Simulation summary

Within r2SCAN+rVV10, 1T-TaS2 (P-3m1, trigonal) is found to have an a-axis length of 3.366 Å and a c of 5.948 Å. In the lab, it shows a = 3.365, c = 5.897 Å (1T, subcell of a superstructure).
Fe14Y2B (P42/mnm, tetragonal) was studied in HSEsol, where its a-axis length equals 8.747 Å and its c equals 12.093 Å. In the lab, it shows a = 8.751 Å (298 K).